Formula & Symmetry & Theory & Result \\
\hline
monoclinic NaVCl₄ & C2/c & r²SCAN+U+rVV10 shifted to the HSE06 gap & n(589 nm) at 43° from c 1.77; b-axis refractive index at 589 nm 1.91; refractive index n at 13° from [100] (λ = 589 nm) 1.92 \\
monoclinic Na₂CoPt₂O₆ & C2/m & r²SCAN+U shifted to the HSE06 gap & refractive index along c* at a wavelength of 589 nm 2.05; b-axis refractive index at 589 nm 2.42; refractive index n along [100] at λ = 589 nm 2.43 \\
monoclinic C₁₂H₁₀CuN₄O₄ & P2₁/c & r²SCAN+rVV10 shifted to the HSE06 gap & refractive index n at 28° from [100] (λ = 589 nm) 1.68; b-axis refractive index at 589 nm 1.91; n(589 nm) at 22° from c 2.00 \\
hexagonal SrYSi₄N₇ & P6₃mc & r²SCAN shifted to the HSE06 gap & ordinary-ray index of refraction at a wavelength of 589 nm 2.15; c-axis refractive index at 589 nm 2.16 \\
rhombohedral In₇Se₁₀ & R32 & r²SCAN+rVV10 shifted to the HSE06 gap & ordinary-ray index of refraction at a wavelength of 589 nm 2.84; c-axis refractive index at 589 nm 2.91 \\
trigonal BaPtIrO₆ & P312 & r²SCAN shifted to the HSE06 gap & ordinary-ray index of refraction at a wavelength of 589 nm 4.04; c-axis refractive index at 589 nm 1.75 \\
Cs3CeSc2Te6 & C2/m & r²SCAN+rVV10 shifted to the HSE06 gap & refractive index along c* at a wavelength of 589 nm 2.50; refractive index n at 14° from [010] (λ = 589 nm) 2.70; refractive index n at 14° from [100] (λ = 589 nm) 2.70 \\
monoclinic Ba₆ZnRu₂O₁₂ & C2/m & r²SCAN shifted to the HSE06 gap & refractive index along c* at a wavelength of 589 nm 2.33; b-axis refractive index at 589 nm 2.46; refractive index n along [100] at λ = 589 nm 2.47 \\